Simulation summary

## tetragonal yttrium tetraboride (P4/mbm, tetragonal)
r2SCAN meta-GGA results
degree of cancellation of the positive thermal expansivity contribution by negative-γ phonon modes at T = 300 K (r2SCAN meta-GGA): 0.00 %
fully quasi-harmonic mean linear thermal expansivity at T = 300 K computed with r2SCAN: 5.6 ppm/K
average αK_T from 300 to 1000 K calculated with r²SCAN: 4.03 MPa/K
observed: linear thermal expansion coefficient 7.68 10⁻⁶/K (ceramic, 293 to 1273 K, quasi-isotropic mean, pressed and sintered)

## hexagonal CClGd2 (P63/mmc, hexagonal)
r2SCAN meta-GGA results
degree of cancellation of the positive thermal expansivity contribution by negative-γ phonon modes at T = 300 K (r2SCAN meta-GGA): 0.00 %
fully quasi-harmonic mean linear thermal expansivity at T = 300 K computed with r2SCAN: 14.5 ppm/K
Eα² at 300 K (Young's modulus E, mean linear CTE α from r2SCAN): 21.0 J/(m³ K²)